Calculated properties

When B1 KCl is calculated with optB88-vdW, the cell volume (8 atoms) is 247.0 Å³.
We ran PBEsol on LaRuZnB₂ [I4̄m2, #119] and found that its cell volume V is 145.5 Å³ and its number of formula units Z is 2.
We ran HSE06 on ordered Sc₀.₂₅In₀.₇₅N [P4̄3m, #215] and found that its unit cell volume (8 atoms) is 121.8 Å³.
When Y₆TaO₁₂ [R3̄, #148] is calculated with MACE-MPA-0 (machine-learned potential), the unit cell volume (hexagonal axes) is 797.7 Å³ and the number of formula units Z is 3.
When L12 TiCo₃ [Pm3̄m, #221] is calculated with LDA, the volume of the conventional unit cell (4 atoms) is 43.52 Å³ and the volume per atom is 10.88 Å³.
We ran SevenNet-l3i5 (machine-learned potential) on Zr₅CN₄ [I4/mmm, #139] and found that its unit cell volume is 249.7 Å³ and its number of formula units Z is 2.
We ran r2SCAN on Ta3W2B12 [R-3m] and found that its unit cell volume (hexagonal axes) is 467.2 Å³ and its number of formula units Z is 3.
When Rh₃Ni₅ [Cmmm, #65] is calculated with MACE-MPA-0 (machine-learned potential), the unit-cell volume (16 atoms) is 197.4 Å³ and the volume per atom is 12.34 Å³.
We ran LDA on rock-salt CdS [Fm3̄m, #225] and found that its volume of the conventional unit cell is 153.1 Å³ and its number of formula units Z is 4.
When RbMg2As2H [P3m1] is calculated with r2SCAN, the conventional cell volume is 148.4 Å³ and the number of formula units Z is 1.
When SnGe₃Te₄ [Pm3̄m, #221] is calculated with SCAN+rVV10, the cell volume is 219.2 Å³ and the number of formula units Z is 1.
When CsScSe₂ [C2/c, #15] is calculated with HSE06, the cell volume V (Z = 16) is 2351 Å³ and the volume per atom is 36.73 Å³.
When Ni₂CoRu₃Si₄ [P2/m, #10] is calculated with MACE-MPA-0 (machine-learned potential), the conventional cell volume (Z = 1) is 131.7 Å³.
We ran PET-OMat-S (machine-learned potential) on Pt2AuCu [P4/mmm] and found that its unit cell volume is 61.46 Å³ and its number of atoms in the cell is 4.
We ran PBEsol on Hf₄Mn₂Ir₄NiPtAl₄ [I4̄2m, #121] and found that its volume of the unit cell is 474.2 Å³, its number of formula units Z is 2 and its volume per atom is 14.82 Å³.
We ran SevenNet-l3i5 (machine-learned potential) on SrBaZr₂O₆ [P4/mmm, #123] and found that its unit cell volume is 150.9 Å³, its number of formula units Z is 1 and its volume per atom is 15.09 Å³.
When Ti₅Cu₃ [P4/mmm, #123] is calculated with rev-vdW-DF2, the volume of the conventional unit cell (Z = 1) is 119.1 Å³.
We ran PBEsol on ScMo₂AlIn₃ [Fmm2, #42] and found that its unit cell volume is 525.3 Å³ and its number of formula units Z is 4.
We ran r2SCAN on Co₇CuN₂ [P4/mmm, #123] and found that its unit cell volume (Z = 1) is 102.4 Å³ and its volume per atom is 10.24 Å³.
When Sc₂NiZnSi₂ [Pmm2, #25] is calculated with PBEsol (remark: doubtful: it relaxed to a cell whose proportions differ from the given one's by over 8%), the cell volume V is 92.00 Å³ and the number of formula units Z is 1.
We ran r2SCAN+D3(BJ) on ScTeS₂ [P2₁/m, #11] and found that its unit cell volume is 168.0 Å³ and its number of formula units Z is 2.
When AgHg2InS4 [I-42m] is calculated with r2SCAN, the unit cell volume is 405.1 Å³ and the number of formula units Z is 2.
We ran r2SCAN on FeNiSi₄ [R3̄m, #166] and found that its cell volume (hexagonal axes, Z = 3) is 229.3 Å³ and its volume per atom is 12.74 Å³.
When Bi₃SbTe₆ [Pm, #6] is calculated with PBE+D3(BJ), the unit cell volume (10 atoms) is 335.7 Å³.
When Sr₂Rh₄AuSb₃ [P4̄m2, #115] is calculated with r2SCAN, the volume of the conventional unit cell (Z = 1) is 216.8 Å³ and the volume per atom is 21.68 Å³.
We ran PET-OMAD-S (machine-learned potential) on pyrite-type CoPS and found that its volume of the conventional unit cell is 152.4 Å³ and its number of formula units Z is 4.
When LaZr3N5 [P2/m] is calculated with r2SCAN, the unit cell volume is 273.2 Å³ and the number of atoms in the cell is 18.
When AgCuCl2 [R-3m] is calculated with PBEsol, the unit cell volume (hexagonal axes) is 212.9 Å³ and the number of atoms in the cell is 12.
We ran r2SCAN+rVV10 on TiSi [Cmmm, #65] and found that its unit cell volume (Z = 2) is 57.34 Å³.
We ran HSE06+D3 on ZnInGaO₄ [R3m, #160] and found that its unit cell volume (hexagonal axes) is 239.8 Å³, its number of formula units Z is 3 and its volume per atom is 11.42 Å³.
When Cs₄CdSc₂Cl₁₂ [R3̄m, #166] is calculated with PBEsol, the volume of the unit cell (hexagonal axes) is 1646 Å³ and the number of atoms in the cell is 57.
When Y2NiCu [P21/m] is calculated with r2SCAN, the unit cell volume is 166.0 Å³ and the number of formula units Z is 2.